DFT results

* Bi2Cd [No. 98]: r2SCAN+rVV10 L* value 84, a* value 0.00, yellowness (b*) -2, C*ab 2
* Zn6SrSi2 [No. 123]: r²SCAN L* value 83, a* value 2, yellowness (b*) -2, C*ab 3
* FeGeP6 [No. 12]: r²SCAN L* value 73, a* value 1, yellowness (b*) -3, C*ab 3
* Ga3Au2Ba [No. 12]: r²SCAN L* value 82, a* value 2, yellowness (b*) 3, C*ab 3
* Sr2In3Sn3 [Pmmm]: r²SCAN L* value 90, a* value 1, yellowness (b*) 0.00, C*ab 1
* GaRu3Ge2 [No. 123]: r²SCAN L* value 72, a* value -2, yellowness (b*) -6
* AlAuSc2 [No. 38]: r²SCAN L* value 76, a* value -2, yellowness (b*) 9, C*ab 9
* Cu3PdSc4 [No. 123]: r²SCAN L* value 69, a* value 6, yellowness (b*) 17, C*ab 18
* In6HfY [No. 123]: r²SCAN L* value 85, a* value -3, yellowness (b*) 2, C*ab 4
* Ga4Pt5La2 [No. 69]: r²SCAN L* value 76, a* value 0.00, yellowness (b*) 10, C*ab 10
* V6CS2 [C2/m]: r²SCAN L* value 81, a* value 1, yellowness (b*) 4, C*ab 4
* Ga2AgSc2 [No. 127]: r²SCAN L* value 76, a* value -4, yellowness (b*) 3, C*ab 5